Calculated properties

Calculations on Al$_4$N$_3$P (Cm, No. 8) with r2SCAN yield a directional harmonic mean hole mass ⟨1/m$_h$*⟩⁻¹ of 0.324 m_0.
Calculations on a-Si$_{31.4}$Al$_{4.7}$O$_{51.7}$N$_{12.1}$ with a learned potential yield a density ρ of 2.469 g cm⁻³, a number density of 74.071 atoms/nm³ and a mean coordination of the cations of 4.009.
Calculations on p-type carriers in YSrSi$_4$N$_7$ (P6$_3$mc, No. 186) with r²SCAN + spin-orbit coupling yield a Seebeck coefficient S at T = 600 K and doping concentration 1e+18 cm⁻³ of 749 uV/K, a Seebeck coefficient S at T = 600 K and doping concentration 1e+19 cm⁻³ of 551 uV/K, a Seebeck coefficient S at T = 600 K and doping concentration 1e+20 cm⁻³ of 353 uV/K and a Seebeck coefficient S at T = 600 K and doping concentration 1e+21 cm⁻³ of 156 uV/K.
Calculations on Ga$_2$Cu$_2$Ni$_5$ (C2/m, No. 12) with r2SCAN yield a C46 of -2.1 GPa.
Calculations on V$_3$Se$_4$S$_2$ (P$\bar{6}$m2, No. 187) with r²SCAN+rVV10 yield a sulfur electric field gradient (V$_{zz}$) of -5.18 ×10²¹ V/m², an EFG asymmetry (S) of 0.00, a magnitude of e²qQ/h at the S site of 8.69 MHz and a S NQR frequency ν$_{NQR}$ (highest line) of 4.34 MHz.
With r²SCAN+D3(BJ)-ATM, we obtain for ZrScN$_2$ (R$\bar{3}$m, No. 166) a near-Fermi-level density of states (DOS, window half-width ≈ 0.4 eV) of 0.223 states/eV per atom.
With r2SCAN, we obtain for a (110)-oriented surface of ordered MgSe$_{0.2}$S$_{0.8}$ (I4/mmm, No. 139) (terminated by Mg$_5$SeS$_4$ over Mg$_5$SeS$_4$) a calculated forbidden gap width at the crystal surface of 3.08 eV.
With r2SCAN, we obtain for FeNi$_2$S$_4$ (Imma, No. 74) a maximum ρλ over the transport axes of 28.6 ×10⁻¹⁶ Ω m² and a spin polarization P of the electric current of 20 %.
With r²SCAN+U, we obtain for GeW6O14 (P3) a calculated VBM–CBM gap of 1.24 eV.
With r²SCAN + spin-orbit coupling, we obtain for ZrFr$_2$S$_3$ (Cmcm, No. 63) an energy separation of the spin-split valence bands of 0.00 meV, a VB spin-splitting coefficient α of 0.00 eV Å, a conduction-electron spin splitting of 0.00 meV and a spin-splitting coefficient α$_{CB}$ of 0.00 eV Å.
With r²SCAN+rVV10, we obtain for amorphous Hf54Si24Al11Mg11 oxide (remark: a learned potential made the glass) a 300 K min. thermal conductivity (Cahill-Pohl) of 0.95 W m⁻¹ K⁻¹, a high-T Cahill-Watson-Pohl minimum thermal conductivity of 1.1 W m⁻¹ K⁻¹, a longitudinal sound velocity v$_l$ of 4.88 km s⁻¹ and a transverse sound velocity of 2.62 km s⁻¹.
With r²SCAN and r²SCAN+rVV10, we obtain for C$_{12}$H$_6$Li$_2$O$_4$ (P2$_1$/c, No. 14) an ω$_{LO}$,max of 3206 cm^-1.
Calculations on a neutral tin-site vacancy (VSn) in SnCu$_2$Te$_3$ (Imm2, No. 44) (Sn-rich chemical potentials) with r²SCAN+rVV10 yield a formation energy before relaxation of 1.79 eV.
With r2SCAN, we obtain for Co$_3$PaP (I4mm, No. 107) an interband contribution to ε$_2$ at 0.5 eV of 49, an interband contribution to ε$_2$ at 0.75 eV of 44, an interband contribution to ε$_2$ at 1 eV of 40, an interband contribution to ε$_2$ at 1.25 eV of 40, an interband contribution to ε$_2$ at 1.5 eV of 31 and an interband contribution to ε$_2$ at 2 eV of 33.
Calculations on TlLa$_3$ (Pm$\bar{3}$m, No. 221) with r2SCAN yield a logarithmic derivative of the magnetic moment with respect to volume of 4.73 and a hydrostatic bulk modulus of 37.8 GPa.
With HSE12s, we obtain for a (11$\bar{2}$0)-oriented surface of FeBaO$_6$I (P312, No. 149) (thickness t = 7.9 Å) (remark: not the ground state) a largest local spin magnetic moment μ$_{spin}$ of 3.326 μB.
With r²SCAN+rVV10, we obtain for cubic indium antimonide (110) with a cubic cadmium telluride (110) overlayer an ideal work of separation (W$_{sep}$) of 0.893 J/m2, a shortest film–substrate distance of 2.78 Å and an interface dipole potential of 0.111 eV.
Calculations on PtRh$_4$Ca$_2$B$_4$ (Fmmm, No. 69) with r2SCAN yield a calcium electric field gradient (V$_{zz}$) of -3.05 ×10²¹ V/m², an EFG asymmetry (Ca) of 0.79, a magnitude of e²qQ/h at the Ca site of 3.01 MHz, a Ca NQR frequency ν$_{NQR}$ (highest line) of 0.602 MHz, a boron electric field gradient (V$_{zz}$) of 0.80 ×10²¹ V/m² and an EFG asymmetry (B) of 0.67.
With r²SCAN+rVV10, we obtain for BL WFeCl$_5$ a work of adhesion (W$_{ad}$) of 0.216 J/m2, a tangential stiffness of 11.1 GPa/nm and an interlayer gap between outermost atomic planes of 2.633 Å.
With r²SCAN+rVV10, we obtain for Ti$_4$BaTe$_8$ (R$\bar{3}$m, No. 166) a C11 of 67.1 GPa, a C12 of 16.3 GPa, a C13 of 15.3 GPa, a C33 of 35.7 GPa, a C44 of 12.1 GPa and a C14 of -6.6 GPa.
Calculations on V$_4$KO$_{10}$ (Cmcm, No. 63) with r²SCAN+U yield a magnetic moment of 0.07 μB/atom.
With HSE06 + spin-orbit coupling, we obtain for conduction-band electrons in CsPO$_2$F$_2$ (Pnma, No. 62) a peak thermoelectric power factor per relaxation time at 900 K of 15 ×10¹⁰ W/(m K² s).
Calculations on BaSnP$_2$O$_8$ (P$\bar{3}$, No. 147) with r2SCAN yield a calculated min. direct gap of 5.09 eV and a calculated E$_{gap}$ with SO coupling of 4.80 eV. As measured, BaSnP2O8 (C2/m) has an optical gap of 3.65 eV (UV absorption edge, UV-Vis absorption).
Calculations on Ga$_7$In$_5$ (P1, No. 1) with r2SCAN yield a C45 of -4.8 GPa, a C46 of 1.5 GPa and a C56 of 2.9 GPa.